Computed values

r²SCAN run on Sc8Se in P-62m finished: unit cell volume = 210.9 Å³, number of formula units Z = 1
optB86b-vdW run on cubic titanium dihydride finished: unit cell volume = 85.32 Å³, number of atoms in the cell = 12
rev-vdW-DF2 run on PNO2F6 in C2/m finished: unit cell volume (Z = 2) = 235.2 Å³
r2SCAN+D3(BJ) run on ZrTiSnS6 in R3 finished: unit cell volume (hexagonal axes, 27 atoms) = 587.5 Å³
DFT-LDA run on cinnabar cadmium(II) telluride finished: unit cell volume = 176.9 Å³, number of atoms in the cell = 6
PET-OMat-S (machine-learned potential) run on Mn3Pt7 in C2/m finished: unit cell volume = 301.8 Å³, number of formula units Z = 2, volume per atom = 15.09 Å³
r²SCAN run on Ba10(O2)(PO4)6 in P-3 finished: unit cell volume (42 atoms) = 689.6 Å³
r2SCAN+rVV10 run on Tl2US4 in Pbam finished: unit cell volume (14 atoms) = 383.3 Å³
PET-OMat-S (machine-learned potential) run on BFN in P4/mmm (remark: not the ground state) finished: unit cell volume (10 atoms) = 139.8 Å³
rev-vdW-DF2 run on NdOI in P4/nmm finished: unit cell volume = 147.8 Å³, number of formula units Z = 2
r²SCAN run on Th2NiRu in Fm-3m finished: unit cell volume (Z = 4) = 348.3 Å³
PET-MAD-S 1.6+D3(BJ) (machine-learned potential) run on TiWO5 in I4mm finished: unit cell volume = 239.6 Å³, number of formula units Z = 2
r²SCAN run on Sr5Rh6Ga6 in Im-3m finished: unit cell volume (34 atoms) = 726.2 Å³
HSE run on KSi2N3 in Cc finished: unit cell volume (24 atoms) = 268.3 Å³, volume per atom = 11.18 Å³
GGA-PBEsol run on Au3Bi in Pmmn finished: unit cell volume (Z = 2) = 162.1 Å³, volume per atom = 20.27 Å³
r²SCAN run on HfPdRuGa in F-43m finished: unit cell volume (Z = 4) = 250.1 Å³
PET-MAD-S 1.6+D3(BJ) (machine-learned potential) run on Fr2CdH4 in I4/mmm (remark: doubtful: it relaxed to a cell whose proportions differ from the given one's by over 8%) finished: unit cell volume (Z = 2) = 333.2 Å³, volume per atom = 23.80 Å³
SevenNet-l3i5 (machine-learned potential) run on ZrNiGa in P-62m finished: unit cell volume = 143.2 Å³, number of atoms in the cell = 9
Stillinger-Weber (force field) run on Zn6S3Se2Te in R3m finished: unit cell volume (hexagonal axes) = 809.5 Å³, number of atoms in the cell = 36, volume per atom = 22.49 Å³
r²SCAN run on Tb4FeGa12 in Im-3m finished: unit cell volume (Z = 2) = 624.9 Å³, volume per atom = 18.38 Å³
r²SCAN run on Li6CaSn2Bi in Immm finished: unit cell volume (20 atoms) = 470.4 Å³, volume per atom = 23.52 Å³
OFR2 run on chalcopyrite copper aluminum sulfide finished: unit cell volume (16 atoms) = 290.4 Å³, volume per atom = 18.15 Å³
r²SCAN run on Zn2Ge2AsP3 in C2 finished: unit cell volume = 328.1 Å³, number of formula units Z = 2
BEEF-vdW run on Co4Ni2AlIn5 in I4/mmm finished: unit cell volume (24 atoms) = 360.3 Å³